First-principles data

Formula, Symmetry, System, Theory, Remark, Energy referenced to the state obtained from a ferromagnetic (FM) initial guess [meV per Cr atom]
YLuCr2O8, I-4m2, no spin, WC, doubtful: it includes the strain energy of another functional's geometry, 176.2